Computed values

Q: What does r2SCAN give for cubic Mg6LuKS8 (Fm-3m)?
A: The unit cell volume is 1247 Å³ and the number of atoms in the cell is 64.

Task: estimate the PBE result for monoclinic Co2IrRu (C2/m).
Answer: conventional cell volume 101.0 Å³ and number of atoms in the cell 8

Q: What does PBEsol+D3(BJ) give for hcp argon (P63/mmc)?
A: The unit-cell volume is 77.89 Å³ and the number of atoms in the cell is 2.

Q: What does r2SCAN give for rhombohedral Co6W7 (R-3m)?
A: The cell volume V (hexagonal axes, 39 atoms) is 507.0 Å³.

Task: estimate the r2SCAN result for cubic Pt3Sr (Pm-3m).
Answer: unit cell volume (Z = 1) 73.12 Å³

Q: What does r2SCAN+rVV10 give for orthorhombic SnIn2MgO6 (Pna21)?
A: The volume of the unit cell is 494.4 Å³ and the number of atoms in the cell is 40.

Q: What does PET-OMat-S (machine-learned potential) give for TiTaVSi6 (P2)?
A: The volume of the conventional unit cell (9 atoms) is 125.2 Å³ and the volume per atom is 13.91 Å³.

Task: estimate the PBEsol result for monoclinic Ga2InSc6S3 (C2/m).
Answer: unit cell volume (24 atoms) 459.1 Å³